BaCMn (P4/nmm); r2SCAN+rVV10; energy above hull (E_hull) 50 meV atom⁻¹; atomisation energy per atom 4.51 eV per atom; DOS at the Fermi level 0.30 per eV per atom; γ_bare 2.16 mJ/(mol K²); density 5.55 g/cm3
Ba2CuO4 (I4/mmm); DFT-r2SCAN; CV at 50 K 30.8 J/(mol K); CV at 100 K 77.7 J/(mol K); CV at 200 K 131.6 J/(mol K); CV at 298 K 152.6 J/(mol K); CV at 600 K 168.7 J/(mol K); CV at 1000 K 172.2 J/(mol K)
CRu2Si2Sr2 (C2/m); DFT-r2SCAN; energy above hull (E_hull) 35 meV atom⁻¹; atomisation energy per atom 5.29 eV per atom; DOS at the Fermi level 0.28 per eV per atom; γ_bare 4.69 mJ/(mol K²); density 5.31 g/cm3
AuGeTe (Pca2_1); DFT-r2SCAN; energy above hull (E_hull) 44 meV atom⁻¹; atomisation energy per atom 3.22 eV per atom; DOS at the Fermi level 0.48 per eV per atom; γ_bare 3.39 mJ/(mol K²); density 9.33 g/cm3; formation energy with SOC -0.039 eV per atom
Ga12Mg (Im-3); DFT-r2SCAN; energy above hull (E_hull) 107 meV atom⁻¹; atomisation energy per atom 2.68 eV per atom; DOS at the Fermi level 0.30 per eV per atom; γ_bare 9.2 mJ/(mol K²); density 6.07 g/cm3
Nb4RuTa4 (I4/mmm); DFT-r2SCAN; energy above hull (E_hull) 0.0 meV atom⁻¹; atomisation energy per atom 7.26 eV per atom; DOS at the Fermi level 1.00 per eV per atom; γ_bare 21.24 mJ/(mol K²); density 12.7 g/cm3; formation energy with SOC -0.170 eV per atom
B6CrY2 (Pbam); DFT-r2SCAN; energy above hull (E_hull) 35 meV atom⁻¹; atomisation energy per atom 6.07 eV per atom; DOS at the Fermi level 0.23 per eV per atom; γ_bare 4.95 mJ/(mol K²); density 5.11 g/cm3
Al12Mo (Im-3); DFT-r2SCAN; entropy of lattice vibrations at 50 K 10 J/(mol K); entropy of lattice vibrations at 100 K 66 J/(mol K); entropy of lattice vibrations at 200 K 207 J/(mol K); entropy of lattice vibrations at 298 K 315 J/(mol K); entropy of lattice vibrations at 600 K 528 J/(mol K); entropy of lattice vibrations at 1000 K 690 J/(mol K)
N5NbY4 (I4); DFT-r2SCAN; energy above hull (E_hull) 73 meV atom⁻¹; atomisation energy per atom 6.45 eV per atom; DOS at the Fermi level 0.27 per eV per atom; γ_bare 6.4 mJ/(mol K²); density 6.30 g/cm3
Li3N4Ni4Sr3 (Immm); DFT-r2SCAN; energy above hull (E_hull) 0.0 meV atom⁻¹; atomisation energy per atom 3.99 eV per atom; DOS at the Fermi level 0.42 per eV per atom; γ_bare 13.9 mJ/(mol K²); density 4.08 g/cm3
AsTiZr (I4/mmm); DFT-r2SCAN; CV at 50 K 12.3 J/(mol K); CV at 100 K 39.6 J/(mol K); CV at 200 K 62.4 J/(mol K); CV at 298 K 68.7 J/(mol K); CV at 600 K 73.2 J/(mol K); CV at 1000 K 74.4 J/(mol K)
Cu3LaSc (Cmcm); DFT-r2SCAN; energy above hull (E_hull) 49 meV atom⁻¹; atomisation energy per atom 4.10 eV per atom; DOS at the Fermi level 0.82 per eV per atom; γ_bare 9.60 mJ/(mol K²); density 6.42 g/cm3
ordered Mg0.5Cd0.5Se (P-4m2); DFT-PBEsol; directionally averaged linear coefficient of thermal expansion (CTE) at 300 K 4.057 ppm/°C; overall Grueneisen parameter (T = 300 K) 0.422; isobaric heat capacity at 300 K 47.14 J/(mol K); S(298.15 K) 76.24 J/(mol K)
Mo3Ta (P4/mmm); DFT-PBEsol; lowest optical-branch frequency at the BZ center (negative for an imaginary mode) 130.1 cm-1; directionally averaged linear coefficient of thermal expansion (CTE) at 300 K 4.946 ppm/°C; linear thermal expansivity normal to the c-axis at 300 K 4.637 ppm/°C; linear thermal expansion coefficient parallel to the c axis at 300 K 5.565 ppm/°C; overall Grueneisen parameter (T = 300 K) 1.588; isobaric heat capacity at 300 K 94.92 J/(mol K)
ordered Nb3In0.75Al0.25 (Pmmm); DFT-r2SCAN; energy above hull (E_hull) 33 meV atom⁻¹; atomisation energy per atom 5.59 eV per atom; DOS at the Fermi level 1.39 per eV per atom; γ_bare 13.16 mJ/(mol K²); density 8.39 g/cm3
Pb3Y (Pm-3m); DFT-r2SCAN; energy above hull (E_hull) 17 meV atom⁻¹; atomisation energy per atom 3.51 eV per atom; DOS at the Fermi level 0.66 per eV per atom; γ_bare 6.20 mJ/(mol K²); density 10.28 g/cm3; formation energy with SOC -0.392 eV per atom; vs observed: formation enthalpy -112.1 kJ/mol (direct isoperibol calorimetry)